DFT results

Compound & Space group & System & Theory & Result \\
\hline
ZrFe$_{2}$P$_{2}$ & I4/mmm & - & r2SCAN & colour CIELAB (L*) 72; colour CIELAB (a*) 0.00; colour CIELAB (b*) 2; colour CIELAB (C*) 2 \\
NaLi2UCl6 & R3 & - & r2SCAN+U shifted to the HSE06 gap & refractive index at long wavelengths 1.73; electronic permittivity 3.00; refractive index at 589 nm 1.77; birefringence at long wavelengths 0.009; birefringence at 589 nm 0.010; Abbe number 26 \\
La$_{6}$IrSe$_{5}$ & C2/m & - & r2SCAN+rVV10 & computed band gap with spin-orbit coupling 0.00 eV \\
PtS$_{6}$Cl$_{2}$ & P$\bar{1}$ & - & r2SCAN+rVV10 & electron mass (at 14° from [1−1−1]) 0.55 m_e; electron mass (at 11° from [11−1]) 2.1 m_e; electron mass (at 21° from [101]) 5.9 m_e \\
ZrRu$_{3}$C & Pm$\bar{3}$m & free carriers (electrons) & HSE06+SOC & Seebeck coefficient at 900 K (doping 1e+18 per cm³) 1 μV/K; Seebeck coefficient at 900 K (doping 1e+19 per cm³) 1 μV/K; Seebeck coefficient at 900 K (doping 1e+20 per cm³) 1 μV/K; Seebeck coefficient at 900 K (doping 1e+21 per cm³) -1 μV/K \\
CsPuSn$_{2}$Br$_{8}$ & P$\bar{1}$ & - & r2SCAN+rVV10 & mean electron mass 28.00 m_e \\
V$_{3}$W$_{3}$Ge$_{2}$ & R32 & - & r2SCAN & permittivity at 633 nm (ε1) 6.3; permittivity at 633 nm (ε2) 35 \\
Li$_{3}$Tl$_{3}$PdO$_{8}$ & R$\bar{3}$m & - & r2SCAN & electron mass (in the ab plane) 0.47 m_e; electron mass (along c) 0.45 m_e \\
WMo$_{7}$ & I4/mmm & - & PET-OMat-S (machine-learned potential) & shear modulus (Hill average) 115.6 GPa; Young's modulus (Hill average) 300.9 GPa; elastic constant C11 401.2 GPa; elastic constant C12 201.0 GPa; elastic constant C13 157.2 GPa; elastic constant C33 445.5 GPa \\
Co1 Ge2 Ir1 Lu1 & #119 & - & HISS & computed band gap 0.00 eV \\
Sc$_{2}$Pt$_{12}$Ge$_{7}$ & P$\bar{6}$ & - & r2SCAN & electrons per atom (filled shells, Sc 3d) 1.7; band centre from the Fermi level (filled shells, Sc 3d) -2.52 eV; electrons per atom (filled shells, Pt 5d) 9.0; band centre from the Fermi level (filled shells, Pt 5d) -3.92 eV; electrons per atom (filled shells, Ge 4s) 1.4; band centre from the Fermi level (filled shells, Ge 4s) -10.06 eV \\
Ti6Ir2In & C2/m & 193Ir Mössbauer spectrum & r2SCAN & isomer shift against Ir metal (Ir) 1.59 mm/s \\
YNiZn$_{3}$ & P2$_{1}$/m & - & r2SCAN & reflectance (450 nm) 57 %; reflectance (550 nm) 61 %; reflectance (633 nm) 67 %; reflectance (650 nm) 68 % \\
HfTi2 & P6/mmm & - & r2SCAN & unscreened plasma energy of free electrons 2.61 eV; least unscreened plasma energy over polarisations 2.53 eV; lowest plasmon 8.84 eV; sunlight absorbed by an opaque piece 41 %; daylight through a 10 nm film 18 %; width of hyperbolic range 0.00 eV \\
YSc$_{4}$Al$_{5}$ & P4/mmm & - & r2SCAN & mean Bader charge (Y) 1.29 e; mean Bader charge (Sc) 1.28 e; mean Bader charge (Al) -1.29 e \\
Na$_{2}$CdTiO$_{4}$ & I$\bar{4}$ & (100)-oriented surface, t$_{film}$ = 10.2 Å & r2SCAN+D3(BJ)-ATM & surface energy 1.06 J/m2 \\